First-principles data

Crystal, Space group, Case, Method, Remark, Result
rhombohedral BaCa₂V₂O₈, "R-3, #148", valence-band holes, HSE06 + SOC, "The holes are so heavy that they may hop rather than move in bands, which the calculation assumes", highest power factor over relaxation time (300 K) 24 ×10¹⁰ W/(m K² s); highest power factor over relaxation time (600 K) 26 ×10¹⁰ W/(m K² s); highest power factor over relaxation time (900 K) 25 ×10¹⁰ W/(m K² s)
MgP, P42/mnm, at 600 K, r2SCAN meta-GGA, -, frequency below which heat is carried (50%) 75 cm-1; frequency below which heat is carried (90%) 193 cm-1
Rb2NpF8, I4/mmm, -, r2SCAN meta-GGA, -, elastic constant (C11) 19.4 GPa; elastic constant (C12) 13.8 GPa; elastic constant (C13) 16.9 GPa; elastic constant (C33) 32.0 GPa; elastic constant (C44) 7.2 GPa; elastic constant (C66) 5.3 GPa
trigonal Ce₂NOCl, "P3m1, #156", -, DFT (PBEsol), -, lowest optical phonon at the zone centre (negative if imaginary) 112.2 cm⁻¹
"hexagonal LiPd(0001) on a hexagonal Ru(0001) substrate, coincidence cell 3", -, -, r²SCAN+rVV10, -, work of separation 3.86 J/m²; shortest distance across 2.76 Å; contact potential 0.100 eV
Tl3Pr2PmS6, C2/m, -, r²SCAN+rVV10, -, distance to the next valence band 1.07 eV
monoclinic Ba₃Pd₇Ge₄, "C2/m, #12", -, r2SCAN meta-GGA, -, formation energy -0.61 eV/atom
monoclinic CuO (copper(II) oxide), "Cc, #9", -, r²SCAN+U, -, "gain of the lowest order found, collinear or not, over the try's own 2.6 meV per magnetic atom; gain of a non-collinear order with the crystal held 0.7 meV per magnetic atom; angle between the nearest spins that lie on no one line 34 °; gain of a non-collinear order over the lowest collinear one 0.9 meV per magnetic atom; gain of a non-coplanar order over the lowest flat or collinear one 0.0 meV per magnetic atom; lead of the lowest order, collinear or not, over parallel spins 30 meV per magnetic atom"